{"formula": "Fr3AuS2", "sg": "R-3c", "xc": "HSE", "calculated bandgap energy [eV]": 2.65}
{"formula": "CrAs2", "sg": "C2/m", "case": "+1.5% uniaxial strain along [001]", "xc": "r²SCAN", "frequency of the lowest Γ-point optical mode (negative values denote imaginary frequencies) [cm⁻¹]": 135.6}
{"formula": "Bi3SbS6", "sg": "P21/m", "xc": "HSE06 + SOC", "undoped electrical conductivity over relaxation time at 600 K [×10¹⁸ per Ω m s]": 9.1e-05, "undoped electrical conductivity over relaxation time at 900 K [×10¹⁸ per Ω m s]": 0.0067}
{"formula": "Zr2Ta4Ga3C3", "sg": "C2/c", "xc": "r²SCAN", "4p orbital population per Ga atom (occupied states)": 2.3, "Ga 4p-band center vs. EF (occupied states) [eV]": -3.28, "2p orbital population per C atom (occupied states)": 3.2, "C 2p-band center vs. EF (occupied states) [eV]": -4.72}
{"formula": "AuAl5Te8", "sg": "P-42m", "case": "at 600 K", "xc": "r2SCAN+rVV10", "a-axis phonon thermal conductivity κph [W/mK]": 0.78, "κ_lat (b axis) [W/mK]": 0.78, "κ_lat (c axis) [W/mK]": 0.29}
{"formula": "ZrPtGa", "sg": "P63/mmc", "xc": "BEEF-vdW", "frequency of the lowest Γ-point optical mode (negative values denote imaginary frequencies) [cm⁻¹]": 66.84}
{"formula": "La2MnPt3Si4", "sg": "P-4m2", "xc": "r²SCAN", "5d orbital population per Pt atom (occupied states)": 8.9, "Pt 5d-band center vs. EF (occupied states) [eV]": -4.30, "3p orbital population per Si atom (occupied states)": 2.9, "Si 3p-band center vs. EF (occupied states) [eV]": -3.62}
{"formula": "Ni2PdSe6", "sg": "C2/m", "xc": "r2SCAN+rVV10", "E_f [eV per atom]": -0.33}
{"formula": "BaMgAsF", "sg": "P4/nmm", "case": "vacancy on the F sublattice (V(F)), in the growth that favours it most", "xc": "r2SCAN with HSE06 band edges", "remark": "further charges may be stable", "formation energy (EF = Eg/2) [eV]": -0.17}
{"formula": "BaSnCuSe3", "sg": "P21/m", "case": "+2% biaxial strain in the (010) plane", "xc": "r²SCAN", "maximum first-shell Se–neighbour separation r_max [Å]": 2.912, "perpendicular strain ε⊥ along the (010) normal [%]": -1.324}
{"formula": "Na3AgTe2", "sg": "Ibam", "xc": "r2SCAN+rVV10", "E_f [eV per atom]": -0.81}
{"formula": "GaAlN2", "sg": "Pmc21", "xc": "r²SCAN", "compressive thermal stress along a per unit temperature rise in a fixed cell at 300 K [MPa/K]": 2.1, "compressive thermal stress along b per unit temperature rise in a fixed cell at 300 K [MPa/K]": 2.1, "thermal pressure coefficient along the c axis at 300 K [MPa/K]": 1.9}
{"formula": "MgGaAs", "sg": "C2", "xc": "r²SCAN", "E(VB) − E(VB−1) [eV]": 0.95}
{"formula": "LiAm2Br6", "sg": "C2/m", "xc": "HSE", "calculated energy gap for one spin direction [eV]": 5.02}
{"formula": "K2MoO2S2", "sg": "C2/c", "xc": "HSE", "ε_inf": 3.41, "refractive index (RI)": 1.85, "Δn": 0.320, "below-bandgap Fresnel reflectance": 0.088, "electronic contribution to the polarizability [Å³ per formula unit]": 16.7}
{"formula": "CrTi3Te6", "sg": "R-3", "xc": "r²SCAN", "3d-projected local density of states at the Fermi level per eV per chromium atom": 0.65, "3d-projected local density of states at the Fermi level per eV per titanium atom": 1.24, "5s-projected local density of states at the Fermi level per eV per tellurium atom": 0.028, "5p-projected local density of states at the Fermi level per eV per tellurium atom": 0.16}
{"formula": "Ca2Cu2Sn", "sg": "Cmmm", "case": "on the lattice of Y2Cu2Sn", "xc": "r²SCAN", "frequency of the lowest Γ-point optical mode (negative values denote imaginary frequencies) [cm⁻¹]": 91.69}
{"formula": "InCl3", "sg": "C2/m", "case": "at 300 K", "xc": "r2SCAN+rVV10", "median speed of the phonons responsible for heat conduction along the easiest heat-flow direction [km s⁻¹]": 1.6, "τ_median of heat carriers along the axis of largest κ [ps]": 11}
{"formula": "ordered Cs0.75K0.25VN2", "sg": "P-4m2", "xc": "GGA-PBEsol", "electron band mass [m_0]": 0.21}
{"formula": "SrCoPd", "sg": "C2/m", "xc": "r²SCAN", "E_f [eV per atom]": -0.36}
{"formula": "YIrGa2", "sg": "Cmcm", "xc": "r²SCAN", "ρ × λ (worst axis) [×10⁻¹⁶ Ω m²]": 14.7}
{"formula": "spinel Cu2GeO4", "xc": "r2SCAN+rVV10", "E_f [eV per atom]": -1.22}
{"formula": "kappa-phase Hf9Mo4Si", "case": "(10-11) face", "xc": "r²SCAN", "surface formation energy [J m⁻²]": 2.32}
{"formula": "CaZnOSe", "sg": "Cmc21", "xc": "r²SCAN", "electric field gradient (EFG) Vzz at calcium nuclei [×10²¹ V/m²]": -3.83, "quadrupole asymmetry parameter for calcium": 0.53, "abs(CQ) for Ca [MHz]": 3.78, "max. NQR freq. (Ca) [MHz]": 0.786, "electric field gradient (EFG) Vzz at zinc nuclei [×10²¹ V/m²]": -6.80, "quadrupole asymmetry parameter for zinc": 0.43}
{"formula": "ZrSc2Fe3Pt6", "sg": "C2/m", "xc": "GGA-PBEsol", "E_f [eV per atom]": -0.75}
{"formula": "BaGe(BO3)2", "sg": "R-3", "xc": "r²SCAN", "frequency ω of the strongest infrared-active mode [cm⁻¹]": 1239, "IR intensity of the most intense mode [km/mol]": 5460, "total infrared absorption intensity [km/mol]": 8496, "ωLO,max [cm⁻¹]": 1390}
{"formula": "LaCoNiAs2", "sg": "P4/nmm", "xc": "r²SCAN", "superconducting gap parameter Δ [meV]": 0.089, "superconducting gap spread [%]": 140, "London length λL [nm]": 62, "coherence length in the superconducting state [nm]": 710, "electronic specific heat coefficient γ including electron-phonon enhancement [mJ/(K² mol of formula units)]": 8.4, "D(EF) including both spins [per eV per atom]": 0.49}
{"formula": "Zr4Zn2O", "sg": "C2/m", "xc": "r²SCAN", "mass density [g/cm^3]": 6.92, "formation energy with respect to competing phases [meV per atom]": 26, "atomisation energy per atom [eV per atom]": 5.10, "DOS at the Fermi level [per eV per atom]": 0.87}
{"formula": "TaW3B4", "sg": "Pm", "xc": "r²SCAN", "E_f [eV per atom]": -0.49}
{"formula": "mitrofanovite Pt3Te4", "sg": "R-3m", "xc": "PBEsol + SOC", "λep": 0.29, "percentage of the electron-phonon coupling constant λ from the three lowest branches [%]": 33, "superconducting critical temperature Tc [K]": 0.00, "Tc (anisotropic) [K]": 0.00, "electronic specific heat coefficient γ including electron-phonon enhancement [mJ/(K² mol of formula units)]": 6.9, "D(EF) including both spins [per eV per atom]": 0.32}
{"formula": "BaLa2Se4", "sg": "Cmcm", "case": "at 600 K", "xc": "r2SCAN+rVV10", "heat-carrier mean free path (median) [nm]": 2.9, "median vg (heat carriers) [km s⁻¹]": 1.6, "median phonon lifetime (heat-carrying modes) [ps]": 2.0}
{"formula": "Tl2UOF5", "sg": "I4mm", "xc": "HSE", "maximum magnitude of the atomic-sphere moment μ(U) [μ_B]": 0.77}